{"compound": "chromium gallium phosphide Cr₆GaP", "space_group": "Pm3̄", "method": "PBEsol+DMFT", "γ_el [mJ/(mol K²)]": 13.272}
{"compound": "Ni₄La₂Sb₂CN", "space_group": "C2/m", "method": "PBEsol+DMFT", "γ_el [mJ/(mol K²)]": 20.97}